Computed values

With SevenNet-l3i5 (machine-learned potential), we obtain for zirconium titanium oxide (Zr3TiO8) in Cm, no. 8 a conventional cell volume of 350.3 Å³ and a number of formula units Z of 2.

Calculations on Heusler compound Ru2CrSi with LDA yield a conventional cell volume (Z = 4) of 196.2 Å³.

Calculations on intermetallic Ti4FeCd in P4/mmm, no. 123 with SevenNet-0 (machine-learned potential) yield a unit-cell volume (Z = 1) of 98.48 Å³.

With PBEsol, we obtain for beryllium lanthanum antimonide (Be3La2Sb4) in P-6m2, no. 187 a volume of the unit cell (9 atoms) of 256.9 Å³ and a volume per atom of 28.54 Å³.

Calculations on Ta2RuCN2 in Pm with PBEsol yield a conventional cell volume of 67.26 Å³ and a number of atoms in the cell of 6.

Calculations on NiPtAgCuAl4 in Pmm2 with SOGGA yield a unit-cell volume of 111.3 Å³, a number of atoms in the cell of 8 and a volume per atom of 13.92 Å³.

Calculations on potassium gold yttrium chloride (K2AuYCl6) in Fm-3m, no. 225 with r2SCAN yield a unit cell volume of 1195 Å³ and a number of atoms in the cell of 40.

Calculations on ZrCrP in Pnma with r2SCAN yield a unit cell volume (Z = 4) of 184.6 Å³.

Calculations on TiNb3Si2 in Fmm2 with PBEsol yield a unit cell volume of 377.5 Å³ and a number of formula units Z of 4.

Calculations on sodium beryllium arsenide (NaBe4As3) in R-3m, no. 166 with PBEsol yield a cell volume V (hexagonal axes, Z = 3) of 379.2 Å³.

Calculations on Bi2SSeTe in R3m, no. 160 with PET-OMat-S+D3(BJ) (machine-learned potential) yield a volume of the conventional unit cell (hexagonal axes) of 435.1 Å³ and a number of formula units Z of 3.

Calculations on InSb-IV in Cmcm, no. 63 with PET-OMAD-S (machine-learned potential) yield a volume of the conventional unit cell (24 atoms) of 652.0 Å³.

Calculations on TlCdSbCl6 in P312 with PBEsol yield a cell volume (Z = 1) of 277.5 Å³.

With PBEsol, we obtain for TaV7W2Cr2 in I4mm a cell volume V (Z = 2) of 323.2 Å³ and a volume per atom of 13.47 Å³.

Calculations on LiBC in P-6m2, no. 187 with GAM yield a volume of the conventional unit cell (Z = 1) of 23.22 Å³.

Calculations on tungsten rhenium sulfide (WReS4) in P-6m2, no. 187 with LDA yield a volume of the conventional unit cell (Z = 1) of 99.34 Å³.

Calculations on beta-Sn3N4 with PET-OMat-S (machine-learned potential) yield a cell volume V of 239.9 Å³, a number of formula units Z of 2 and a volume per atom of 17.14 Å³.

With PET-OMat-S (machine-learned potential), we obtain for HgMgS2 in P4/mmm a cell volume (4 atoms) of 80.05 Å³.

With rVV10, we obtain for Hf4Se7Te in P3m1 a volume of the unit cell of 317.3 Å³ and a number of atoms in the cell of 12.

Calculations on sodium zinc oxide (Na2ZnO2) in Ibam, no. 72 with r2SCAN yield a cell volume V (20 atoms) of 261.2 Å³.

With revPBE, we obtain for niobium nitride (Nb3N5) in Cmcm, no. 63 a conventional cell volume (Z = 4) of 421.8 Å³.

With r2SCAN, we obtain for USSe in Pnma a unit cell volume of 267.7 Å³ and a number of atoms in the cell of 12.

Calculations on lead tin selenide (Pb4SnSe5) in I4/mmm, no. 139 with PBEsol yield a cell volume V of 559.2 Å³ and a number of atoms in the cell of 20.

With r2SCANh, we obtain for strontium bismuth oxide (Sr2Bi2O5) in Pnma, no. 62 a unit cell volume of 679.3 Å³, a number of formula units Z of 4 and a volume per atom of 18.87 Å³.